Simulation summary

| Crystal | Space group | System | Method | Remark | Result |
|---|---|---|---|---|---|
| Li2ZnSiSe4 | I-4 | - | HSE | - | lowest optical phonon at the zone centre (negative if imaginary) 70.89 cm⁻¹ |
| Ag2PdSn | Amm2 | - | GGA-PBEsol | - | lowest optical phonon at the zone centre (negative if imaginary) -50.45 cm⁻¹ |
| MgZr2Sn | I4/mmm | - | HSE | - | lowest optical phonon at the zone centre (negative if imaginary) 108.9 cm⁻¹ |
| Rb3K5H8 | R-3m | - | r²SCAN | - | electron density of states mass 0.54 m_e; effective density of conduction states at 300 K 1e+19 per cm³; distance to the next conduction band 0.18 eV; hole mass 1.9 m_e; hole density of states mass 1.6 m_e; effective density of valence states at 300 K 5.1e+19 per cm³ |
| AgTiVO5 | C2/c | holes | r2SCAN+SOC | The undoped crystal's own electrons and holes change the coefficient by 10 μV/K or more up to 10¹⁸ per cm³ at 900 K, and the second set's often at heavier doping and lower temperature too. Those values hang on the gap, and on giving electrons and holes the same relaxation time. r2SCAN usually makes a gap too narrow. HSE06 gives these bands a gap of 2.74 eV; The holes are so heavy that they may hop rather than move in bands, which the calculation assumes | highest power factor over relaxation time (300 K) 13 ×10¹⁰ W/(m K² s); highest power factor over relaxation time (600 K) 13 ×10¹⁰ W/(m K² s); highest power factor over relaxation time (900 K) 11 ×10¹⁰ W/(m K² s) |
| KNd(SO4)2 | P-1 | - | r²SCAN | - | electron density of states mass 11 m_e; effective density of conduction states at 300 K 9.4e+20 per cm³; distance to the next conduction band 0.12 eV; hole mass 13 m_e; hole density of states mass 12 m_e; effective density of valence states at 300 K 1.1e+21 per cm³ |
| HoZnIn | P63/mmc | - | r²SCAN | - | unscreened plasma energy of free electrons 4.13 eV; least unscreened plasma energy over polarisations 3.29 eV; lowest plasmon 12.95 eV; plasmonic quality −ε1/ε2 at 633 nm 0.17; sunlight absorbed by an opaque piece 45 %; daylight through a 10 nm film 37 % |
| BaSr2Ga2Si2 | Immm | - | r²SCAN | - | permittivity at 633 nm (ε1) 11; permittivity at 633 nm (ε2) 12 |
| Sr3LaCr2Mo2O12 | Pm | - | r2SCAN+U | - | mean Bader charge (Sr) 1.63 e; mean Bader charge (La) 2.15 e; mean Bader charge (Cr) 1.89 e; mean Bader charge (Mo) 2.46 e; mean Bader charge (O) -1.31 e |
| MgTiCu2 | P4/mmm | - | r²SCAN | - | mean Bader charge (Mg) 1.55 e; mean Bader charge (Ti) 1.29 e; mean Bader charge (Cu) -1.42 e |
| MnTh2N4 | I4/mmm | double counting: following, bands: pbesol, kelvin: 600 | PBEsol+DMFT at 600 K, paramagnetic | - | paramagnet's gap by DMFT 0.0 eV; paramagnet's largest lasting local moment along one axis by DMFT 2.59 μB; largest instantaneous local moment along one axis by DMFT 2.92 μB |
| CaMgAu4Zn2 | R-3m | - | r²SCAN | - | nearest neighbours (Mg–Au) 2.64 Å; nearest neighbours (Au–Zn) 2.68 Å; nearest neighbours (Ca–Au) 3.06 Å |
| SrSi/Si(100) interface, with interfacial S | - | - | r2SCAN with HSE06 band edges | this method failed its lab check | electron barrier 0.36 eV; hole barrier 0.76 eV |
| Cs4Sb2IBrCl10 | P4/mmm | - | HSEsol | - | net magnetic moment 0.0 μB/atom |
| Y6GeAs2Te3 | C2/m | - | r2SCAN+rVV10 | - | field gradient Vzz (Ge) 0.77 ×10²¹ V/m²; field gradient's asymmetry (Ge) 0.06; quadrupole coupling size (Ge) 3.63 MHz; highest NQR line (Ge) 0.604 MHz; field gradient Vzz (As) 0.98 ×10²¹ V/m²; field gradient's asymmetry (As) 0.04 |
| film of cubic ZnSe(100) on cubic BaO(100) | - | - | r2SCAN+rVV10 with HSE06 band edges | - | valence offset (film less substrate) 0.89 eV; conduction offset (film less substrate) 0.00 eV |